Calculated properties

We ran DFT (r2SCAN) on Ba3Al2Si3 [Cmcm] and found that its volume of the conventional unit cell (32 atoms) is 905.0 Å³. When Ca3HfSnO7 [I4mm] is calculated with DFT (PBEsol), the volume of the conventional unit cell is 325.2 Å³ and the number of formula units Z is 2. We ran r2SCAN+rVV10 on Zn2BeS3 [Cc] and found that its volume of the conventional unit cell is 421.2 Å³ and its number of formula units Z is 4. When Rb2AgAsCl6 [I4/m] is calculated with r2SCAN+rVV10, the volume of the conventional unit cell (20 atoms) is 535.0 Å³.